Calculated properties

According to r2SCAN+rVV10 shifted to the HSE06 gap, ZrBa₂Se₄ (No. 11) has a refractive index at 9° from [001] at a wavelength of 589 nm of 2.51, a refractive index nb at 589 nm of 2.53 and an index of refraction at 589 nm approximately perpendicular to the bc-plane of 2.55.
At the r2SCAN level, CrY₂S₄ (No. 29) shows a mean Bader atomic volume of yttrium of 14.4 Å3, a mean Bader atomic volume of chromium of 12.1 Å3 and a mean Bader atomic volume of sulfur of 27.1 Å3.
According to r2SCAN, Al₃Zn₂NiHf₃ (No. 189) has a DOS(EF) (with SOC) of 0.32 per eV per atom and an E_coh with spin-orbit coupling of 4.57 eV atom⁻¹.
At the r2SCAN+rVV10 level, PtSO4 (Cc) shows an effective mass of electrons in the layer plane of 0.91 m0, an electron DOS mass mde of 4.1 m0, an effective density of states in the conduction band at 300 K of 2.1e+20 cm^-3, a gap to the next-higher conduction band of 0.00 eV, an effective hole mass of 8.2 m0 and an in-plane hole effective mass m*h,∥ of 5.9 m0.